DFT results

fcc Pd, +0.75% equibiaxial strain in (001) by WC -> resistivity times mean free path, ρλ (in the basal plane) 4.065 10⁻¹⁶ Ω m², resistivity times mean free path, ρλ (along c) 4.085 10⁻¹⁶ Ω m², energy relative to the unstrained cell 0.838 meV/atom, mean in-plane stress, positive in tension 1.091 GPa
fcc Pt, -1.5% equibiaxial strain in (001) by PBEsol -> resistivity times mean free path, ρλ (in the basal plane) 3.420 10⁻¹⁶ Ω m², resistivity times mean free path, ρλ (along c) 3.531 10⁻¹⁶ Ω m², energy relative to the unstrained cell 4.759 meV/atom, mean in-plane stress, positive in tension -4.146 GPa
AgSn<sub>3</sub> [I4/mmm] by PBEsol -> resistivity times mean free path, ρλ (in the basal plane) 9.460 10⁻¹⁶ Ω m², resistivity times mean free path, ρλ (along c) 9.359 10⁻¹⁶ Ω m²
B2 ScRu, +0.5% equibiaxial strain in (001) by PBEsol -> resistivity times mean free path, ρλ (in the basal plane) 6.414 10⁻¹⁶ Ω m², resistivity times mean free path, ρλ (along c) 6.300 10⁻¹⁶ Ω m², energy relative to the unstrained cell 0.662 meV/atom, mean in-plane stress, positive in tension 1.356 GPa